DFT results

Task: estimate the r²SCAN result for ScTe in P6_3/mmc, #194.
Answer: cell volume V (Z = 4) 203.4 Å³

Task: estimate the rev-vdW-DF2 result for MoSn2S3Se3 in R3, #146.
Answer: unit cell volume (hexagonal axes, Z = 3) 639.0 Å³ and volume per atom 23.67 Å³

Task: estimate the GGA-PBE result for Ba2TiTaO6 in P4/mmm, #123.
Answer: unit-cell volume (10 atoms) 136.5 Å³

Q: What does r²SCAN give for Ag5Sn3 in Cmcm, #63?
A: The unit cell volume is 665.3 Å³, the number of atoms in the cell is 32 and the volume per atom is 20.79 Å³.

Task: estimate the r2SCAN+rVV10 result for BaTe2O6 in Cmcm.
Answer: cell volume 520.9 Å³ and number of formula units Z 4

Task: estimate the r²SCAN result for TiMn3 in C2/m, #12.
Answer: cell volume V (24 atoms) 342.5 Å³ and volume per atom 14.27 Å³

Task: estimate the WC result for LaGaSe2 in R-3m, #166.
Answer: cell volume (hexagonal axes, Z = 3) 343.9 Å³

Q: What does r²SCAN give for HfMnPd6 in P4/mmm?
A: The volume of the conventional unit cell is 122.9 Å³ and the number of atoms in the cell is 8.

Q: What does GGA-PBEsol give for Co2Al3 in C2/m, #12?
A: The conventional cell volume (10 atoms) is 131.2 Å³.

Q: What does GGA-PBEsol give for LiZnSb in F-43m, #216?
A: The volume of the unit cell is 250.5 Å³ and the number of formula units Z is 4.

Q: What does CAM-B3LYP give for Rb2AuI in Cmcm?
A: The volume of the unit cell is 745.1 Å³ and the number of formula units Z is 4.

Task: estimate the GGA-PBEsol result for WTiO4 in Cmmm, #65.
Answer: unit cell volume 129.1 Å³, number of atoms in the cell 12 and volume per atom 10.75 Å³

Q: What does PET-OMat-S (machine-learned potential) give for NiCuZn2Se4 in I-42m, #121?
A: The cell volume (Z = 2) is 349.0 Å³ and the volume per atom is 21.81 Å³.

Task: estimate the r²SCAN result for PdPt4SiSb in P4/mmm, #123.
Answer: unit cell volume (7 atoms) 112.1 Å³ and volume per atom 16.01 Å³

Q: What does r2SCAN+rVV10 give for Mn2HfSe4 in C2/m?
A: The volume of the conventional unit cell is 307.0 Å³ and the number of formula units Z is 2.

Task: estimate the r²SCAN result for Nb15O37 in C2/m.
Answer: volume of the unit cell (104 atoms) 1463 Å³